Computed values

When V6Co5Ir (Immm) is calculated with GGA-PBEsol, the volume of the conventional unit cell (Z = 2) is 288.9 Å³ and the volume per atom is 12.04 Å³. We ran DFT-LDA on Ag4WO4 (I4/mmm) and found that its volume of the conventional unit cell is 238.4 Å³ and its number of formula units Z is 2. We ran PET-OMat-S (machine-learned potential) on Sn4Zn2Se5Te (P3m1) and found that its volume of the conventional unit cell is 405.3 Å³ and its number of formula units Z is 1. When manganese diselenide (Pnnm) is calculated with r²SCAN, the volume of the conventional unit cell is 134.0 Å³, the number of formula units Z is 2 and the volume per atom is 22.34 Å³. When Ac2Ru2Al (Cmce) is calculated with r²SCAN, the volume of the conventional unit cell (20 atoms) is 474.6 Å³ and the volume per atom is 23.73 Å³. We ran SevenNet-l3i5+D3(BJ) (machine-learned potential) on NaLi7O4 (Cm) and found that its volume of the conventional unit cell is 207.1 Å³, its number of formula units Z is 2 and its volume per atom is 8.629 Å³. When ZnPS3 (R-3) is calculated with DFT-LDA, the volume of the conventional unit cell (hexagonal axes, 30 atoms) is 554.8 Å³. We ran DFT-LDA on rock-salt strontium selenide and found that its volume of the conventional unit cell is 230.9 Å³, its number of formula units Z is 4 and its volume per atom is 28.86 Å³. When CuPt2AgAl4 (Cmmm) is calculated with GGA-PBEsol, the volume of the conventional unit cell is 229.8 Å³ and the number of formula units Z is 2. We ran r²SCAN on Cu2InGaO4 (P-3m1) and found that its volume of the conventional unit cell is 98.61 Å³, its number of formula units Z is 1 and its volume per atom is 12.33 Å³. We ran PET-MAD-S 1.6 (machine-learned potential) on KIF4 (I4/mcm) and found that its volume of the conventional unit cell (24 atoms) is 459.1 Å³ and its volume per atom is 19.13 Å³. We ran r²SCAN on Ta2Ti3 (C2/m) and found that its volume of the conventional unit cell is 175.8 Å³, its number of formula units Z is 2 and its volume per atom is 17.58 Å³. When Zr2PdSi2 (C2/m) is calculated with SOGGA, the volume of the conventional unit cell is 332.3 Å³ and the number of formula units Z is 4. When FeNbVO6 (P1) is calculated with BEEF-vdW, the volume of the conventional unit cell (9 atoms) is 112.6 Å³. We ran HISS on Mg3PbSe2Te2 (Fmm2) and found that its volume of the conventional unit cell (Z = 4) is 1030 Å³ and its volume per atom is 32.20 Å³. When Cs2SiH6 (P-3m1) is calculated with r²SCAN, the volume of the conventional unit cell is 144.5 Å³ and the number of atoms in the cell is 9.